Simulation summary

orthorhombic Ga₂Sb₃P₃As₂ in #44 by DFT (PBE) -> conventional cell volume (20 atoms) 521.2 Å³, volume per atom 26.06 Å³
D022 TaPd3 in I4/mmm by optB86b-vdW -> unit cell volume 121.7 Å³, number of formula units Z 2